Na₂N₂O₃ (space group P-1, #2), gap: HSE06, wavelength: 589, thickness: 500 by r2SCAN+rVV10 with independent particles and HSE06's gap, at 589 nm → refractive index at 589 nm (for photon energies below the direct gap) 1.73, birefringence at 589 nm (if below the direct band gap) 0.614
KTaSi2O7 (space group P4bm), gap: own, wavelength: 589, thickness: 500 by r2SCAN with independent particles and r2SCAN's gap, at 589 nm → refractive index at 589 nm (for photon energies below the direct gap) 1.79, birefringence at 589 nm (if below the direct band gap) 0.089